Simulation summary

compound & space group & case & functional & remark & result \\
\hline
Lu$_{2}$Si$_{2}$O$_{7}$ & C2/m & zirconium at the lutetium position & r2SCAN with HSE06 band edges & - & (+/0) CTL above the VBM 5.25 eV; donor ionization energy (+/0) 1.29 eV \\
ScTaO$_{4}$ & Pnc2 & tantalum interstitial & DD-RSH-CAM & - & (2+/+) CTL above the VBM 4.97 eV; (2+/+) CTL below the CBM 1.39 eV; (+/0) CTL above the VBM 5.08 eV; donor ionization energy (+/0) 1.28 eV; acceptor ionization energy (0/-) 5.59 eV; (0/-) CTL below the CBM 0.77 eV \\
SrCu$_{2}$O$_{4}$ & I4$_{1}$/a & lithium at the strontium position & r2SCAN with HSE06 band edges & - & (+/-) CTL above the VBM 0.89 eV; (+/-) CTL below the CBM 1.42 eV \\
Ta$_{2}$Pt$_{3}$Se$_{8}$ & Pbam & titanium at the tantalum position & r2SCAN with HSE06 band edges & - & acceptor ionization energy (0/-) 0.13 eV; (0/-) CTL below the CBM 1.04 eV \\
C$_{3}$H$_{3}$InO$_{6}$ & P6$_{3}$ & chlorine at the oxygen position, Wyck. 6c, x/a = 0.02, y/b = 0.58, z/c = 0.76 & HSE06 hybrid DFT & further charges may be stable & (+/-) CTL above the VBM 3.89 eV; (+/-) CTL below the CBM 2.91 eV \\
Ba$_{2}$BiSbO$_{6}$ & C2/m & antimony-on-bismuth antisite defect & HSE06 hybrid DFT & - & (2+/0) CTL above the VBM 1.52 eV; (2+/0) CTL below the CBM 1.29 eV \\
Sr$_{3}$Si$_{2}$As$_{4}$ & C2/c & hydrogen interstitial & r2SCAN+rVV10 with HSE06 band edges & - & (+/-) CTL above the VBM 0.96 eV; (+/-) CTL below the CBM 0.53 eV \\
AgCd$_{2}$GaS$_{4}$ & I$\bar{4}$2m & vacancy on the gallium sublattice & r2SCAN with HSE06 band edges & further charges may be stable & (3+/2+) CTL above the VBM 0.21 eV; (3+/2+) CTL below the CBM 1.89 eV; (2+/+) CTL above the VBM 0.40 eV; (2+/+) CTL below the CBM 1.71 eV; (+/0) CTL above the VBM 0.68 eV; donor ionization energy (+/0) 1.42 eV \\
geikielite (MgTiO3) & R-3 & Li on Mg's site & DD-RSH-CAM & - & (+/0) CTL above the VBM 1.63 eV; donor ionization energy (+/0) 5.15 eV; acceptor ionization energy (0/-) 1.95 eV; (0/-) CTL below the CBM 4.82 eV \\
CdZn$_{2}$Te$_{3}$ & Cc & fluorine at the tellurium position, position 4a, x/a = 0.13, y/b = 0.26, z/c = 0.87 & HSE06 hybrid DFT & - & (+/-) CTL above the VBM 1.30 eV; (+/-) CTL below the CBM 0.71 eV \\
Si$_{2}$N$_{2}$O & Cmc2$_{1}$ & pair made of a vacancy on the oxygen sublattice and fluorine at the oxygen position & r2SCAN meta-GGA & - & (3+/+) CTL above the VBM 0.19 eV; (+/-) CTL above the VBM 3.13 eV; (-/2-) CTL above the VBM 5.26 eV \\
1T-ZrS$_{2}$ & - & neodymium at the zirconium position & HSE06 hybrid DFT & 4f levels left out & (3+/-) CTL above the VBM 0.52 eV; (3+/-) CTL below the CBM 1.16 eV \\
CaAlSiO4F & C2/c & Co on Al's site & DD-RSH-CAM & further charges may be stable & (+/0) CTL above the VBM 0.91 eV; donor ionization energy (+/0) 8.71 eV; acceptor ionization energy (0/-) 2.42 eV; (0/-) CTL below the CBM 7.20 eV; (-/2-) CTL above the VBM 9.57 eV; (-/2-) CTL below the CBM 0.05 eV \\
PbZrO4 & I41/a & Pb vacancy & HSE06 hybrid DFT & - & (+/0) CTL above the VBM 1.75 eV; donor ionization energy (+/0) 1.22 eV; acceptor ionization energy (0/-) 1.95 eV; (0/-) CTL below the CBM 1.02 eV \\
ordered Mg$_{0.5}$Hg$_{0.5}$S & P3m1 & lanthanum at the mercury position & r2SCAN with HSE06 band edges & - & (+/0) CTL above the VBM 1.71 eV; donor ionization energy (+/0) 0.02 eV \\
Cs3Al2Sb3 & P21/m & Mg on Al's site & HSE06 hybrid DFT & further charges may be stable & (+/0) CTL above the VBM 0.10 eV; donor ionization energy (+/0) 1.16 eV; acceptor ionization energy (0/-) 0.20 eV; (0/-) CTL below the CBM 1.06 eV \\